1. Ga$_2$Mg (P6/mmm, No. 191): DFT-r2SCAN ω$_p$ 9.71 eV, v$_F$,rms 14.8 ×10⁵ m/s, product of electrical resistivity ρ and carrier mean free path λ 7.98 ×10⁻¹⁶ Ω m², lowest plasma frequency ω$_p$ 9.59 eV, highest plasma frequency ω$_p$ in any direction 9.94 eV, ρλ product along the best axis 7.63 ×10⁻¹⁶ Ω m²
2. BaCaF (P4/nmm, No. 129): r2SCAN+rVV10 ω$_p$ 1.19 eV, v$_F$,rms 2.61 ×10⁵ m/s, product of electrical resistivity ρ and carrier mean free path λ 96.3 ×10⁻¹⁶ Ω m², lowest plasma frequency ω$_p$ 0.04 eV, highest plasma frequency ω$_p$ in any direction 1.46 eV, ρλ product along the best axis 64.2 ×10⁻¹⁶ Ω m²
3. Pt$_4$Rh$_3$Ru$_2$ (C2/m, No. 12): DFT-r2SCAN ω$_p$ 5.30 eV, v$_F$,rms 3.61 ×10⁵ m/s, product of electrical resistivity ρ and carrier mean free path λ 6.92 ×10⁻¹⁶ Ω m², lowest plasma frequency ω$_p$ 4.87 eV, highest plasma frequency ω$_p$ in any direction 5.51 eV, ρλ product along the best axis 6.29 ×10⁻¹⁶ Ω m²
4. As$_2$BiSeY$_4$ (P2/m, No. 10): r2SCAN+rVV10 ω$_p$ 3.60 eV, v$_F$,rms 7.31 ×10⁵ m/s, product of electrical resistivity ρ and carrier mean free path λ 27.9 ×10⁻¹⁶ Ω m², lowest plasma frequency ω$_p$ 3.47 eV, highest plasma frequency ω$_p$ in any direction 3.68 eV, ρλ product along the best axis 27.1 ×10⁻¹⁶ Ω m²
5. MgOSc$_2$ (R$\bar{3}$m, No. 166): DFT-r2SCAN ω$_p$ 3.10 eV, v$_F$,rms 3.10 ×10⁵ m/s, product of electrical resistivity ρ and carrier mean free path λ 17.6 ×10⁻¹⁶ Ω m², lowest plasma frequency ω$_p$ 2.66 eV, highest plasma frequency ω$_p$ in any direction 3.29 eV, ρλ product along the best axis 16.2 ×10⁻¹⁶ Ω m²
6. Ga$_3$RuY$_2$ (P6$_3$/mmc, No. 194): DFT-r2SCAN ω$_p$ 2.38 eV, v$_F$,rms 3.28 ×10⁵ m/s, product of electrical resistivity ρ and carrier mean free path λ 31.0 ×10⁻¹⁶ Ω m², lowest plasma frequency ω$_p$ 2.08 eV, highest plasma frequency ω$_p$ in any direction 2.51 eV, ρλ product along the best axis 29.4 ×10⁻¹⁶ Ω m²
7. AuSSe$_2$Sn$_4$ (P2/m, No. 10): r2SCAN+rVV10 ω$_p$ 4.68 eV, v$_F$,rms 8.29 ×10⁵ m/s, product of electrical resistivity ρ and carrier mean free path λ 20.0 ×10⁻¹⁶ Ω m², lowest plasma frequency ω$_p$ 4.52 eV, highest plasma frequency ω$_p$ in any direction 4.96 eV, ρλ product along the best axis 17.2 ×10⁻¹⁶ Ω m²
8. FeIrRh$_4$ (Pmmm, No. 47): DFT-r2SCAN ω$_p$ 4.88 eV, v$_F$,rms 3.09 ×10⁵ m/s, product of electrical resistivity ρ and carrier mean free path λ 7.32 ×10⁻¹⁶ Ω m², lowest plasma frequency ω$_p$ 3.54 eV, highest plasma frequency ω$_p$ in any direction 6.43 eV, ρλ product along the best axis 4.62 ×10⁻¹⁶ Ω m²
9. Ag$_3$Br$_8$Na$_2$ (C2/m, No. 12): r2SCAN+rVV10 ω$_p$ 1.94 eV, v$_F$,rms 2.76 ×10⁵ m/s, product of electrical resistivity ρ and carrier mean free path λ 38.9 ×10⁻¹⁶ Ω m², lowest plasma frequency ω$_p$ 0.17 eV, highest plasma frequency ω$_p$ in any direction 2.38 eV, ρλ product along the best axis 22.3 ×10⁻¹⁶ Ω m²
10. Bi$_3$SZr$_5$ (P6$_3$/mcm, No. 193): DFT-r2SCAN ω$_p$ 2.74 eV, v$_F$,rms 3.81 ×10⁵ m/s, product of electrical resistivity ρ and carrier mean free path λ 26.4 ×10⁻¹⁶ Ω m², lowest plasma frequency ω$_p$ 2.25 eV, highest plasma frequency ω$_p$ in any direction 3.53 eV, ρλ product along the best axis 16.4 ×10⁻¹⁶ Ω m²
11. Ti3Ir2In3 (P-62m): DFT-r2SCAN ω$_p$ 2.05 eV, v$_F$,rms 3.23 ×10⁵ m/s, product of electrical resistivity ρ and carrier mean free path λ 40.1 ×10⁻¹⁶ Ω m², lowest plasma frequency ω$_p$ 1.62 eV, highest plasma frequency ω$_p$ in any direction 2.70 eV, ρλ product along the best axis 25.6 ×10⁻¹⁶ Ω m²
12. La$_2$Sb$_3$Y (Immm, No. 71): r2SCAN+rVV10 ω$_p$ 1.36 eV, v$_F$,rms 5.02 ×10⁵ m/s, product of electrical resistivity ρ and carrier mean free path λ 136 ×10⁻¹⁶ Ω m², lowest plasma frequency ω$_p$ 1.35 eV, highest plasma frequency ω$_p$ in any direction 1.38 eV, ρλ product along the best axis 133 ×10⁻¹⁶ Ω m²